DFT results

## ZnRhLa2 in P2/m, monoclinic
r2SCAN results
nearest-neighbour bond length d(La–Rh): 2.84 Å
nearest-neighbour bond length d(La–Zn): 3.23 Å